Computed values

With r²SCAN, we obtain for Ru3Si (P4/mmm, No. 123) a cell volume V (4 atoms) of 51.96 Å³. Calculations on Nb4N5 (I4/m) with r²SCAN yield a cell volume V (Z = 2) of 202.5 Å³. With r²SCAN, we obtain for CaRu2P2 (I4/mmm, No. 139) a volume of the conventional unit cell (Z = 2) of 161.8 Å³. With HSE12s, we obtain for Ti2Mo5 (I4/mmm, No. 139) a cell volume V of 215.7 Å³, a number of atoms in the cell of 14 and a volume per atom of 15.41 Å³. Calculations on Sr4ZnCdGe4O2S12 (P-4) with r²SCAN+rVV10 yield a unit cell volume of 558.4 Å³ and a number of atoms in the cell of 24. Calculations on Au3SnBi2 (Fmmm) with r²SCAN+SOC yield a unit-cell volume (24 atoms) of 593.3 Å³ and a volume per atom of 24.72 Å³. Calculations on B2 IrAl (Pm-3m, No. 221) with GGA-PBEsol yield a cell volume of 26.75 Å³, a number of atoms in the cell of 2 and a volume per atom of 13.37 Å³. With r²SCAN, we obtain for Na11Nb4O16 (C2/m, No. 12) a volume of the unit cell of 778.7 Å³ and a number of atoms in the cell of 62. With r²SCAN+D3(BJ), we obtain for Ga2Al4As3Bi3 (P3m1, No. 156) a unit cell volume (12 atoms) of 324.7 Å³. Calculations on TiHgGa2 (P4/mmm) with r²SCAN yield a cell volume V of 67.60 Å³ and a number of formula units Z of 1. With r²SCAN, we obtain for SrZn2Al2 (I4/mmm, No. 139) a unit cell volume (10 atoms) of 203.4 Å³. With GGA-PBEsol, we obtain for Mg2AlNbO6 (Fm-3m, No. 225) a cell volume V of 431.8 Å³ and a number of formula units Z of 4. With MS1, we obtain for ScTiAl4 (F-43m, No. 216) a unit cell volume of 410.7 Å³ and a number of formula units Z of 4. With DFT-LDA, we obtain for In2NSb (P3m1, No. 156) a volume of the conventional unit cell (4 atoms) of 91.47 Å³ and a volume per atom of 22.87 Å³. With rVV10, we obtain for Hf4CoAl (I422, No. 97) a conventional cell volume (Z = 2) of 230.5 Å³. With r²SCAN+U, we obtain for GaCrCl2F (P4/mmm, No. 123) a unit cell volume of 102.2 Å³ and a number of atoms in the cell of 5.